Compound, Space group, Case, Theory, Intragrain lattice thermal conductivity along a for a grain size of 100 nm [W/mK], Intragranular κ_lat along the b axis (grain size 100 nm) [W/mK], Grain-interior phonon thermal conductivity parallel to c at 100 nm grain size [W/mK]
hexagonal Sr5V3O12(O2), "P63/m, No. 176", absolute temperature 300 K, r2SCAN, 0.82, 0.82, 1.5
orthorhombic Sm3RuO7, "Amm2, No. 38", absolute temperature 300 K, r2SCAN, 2.5, 1.7, 1.6
monoclinic Cd2As3I, "C2/c, No. 15", absolute temperature 600 K, r2SCAN+rVV10, 0.68, 0.64, 0.56
Ca2PdF6, Cmce, at 600 K, r2SCAN, 1.7, 2.0, 2.0
Ba4GaSbO8, Cmmm, at 300 K, r2SCAN, 2.9, 2.1, 2.9
Ag2MgMnO4, P2/m, at 600 K, r2SCAN+U, 6.1, 11, 7.2
tetragonal Ca3BN3, "P4/mmm, No. 123", absolute temperature 600 K, r2SCAN, 4.9, 4.9, 2.1
hexagonal Ba2Mn2Sb2O, "P63/mmc, No. 194", absolute temperature 300 K, r2SCAN+rVV10, 3.2, 3.2, 2.3